r²SCAN+U predicts that the (010) surface of LiCrSi$_{2}$O$_{6}$ pyroxene (space group P2$_{1}$/c) (terminated by a half-occupied layer of Li$_{2}$O$_{4}$, with CrSi$_{2}$O$_{2}$, O, O, O, O, CrSi$_{2}$O$_{2}$ and Li$_{2}$O$_{4}$ beneath, from the bulk band edges) has a conduction band minimum below the vacuum level of 4.08 eV.
r2SCAN predicts that the Ni(2p) photoemission peak of Zr$_{2}$Ni$_{7}$ (space group C2/m) (reference: NiAl, in space group 221) has a binding energy with respect to E$_{F}$ of 852.31 eV, a core-level binding energy shift of -0.49 eV, a core-level binding energy shift due to initial-state effects of -0.19 eV and a final-state relaxation component of ΔBE of -0.31 eV.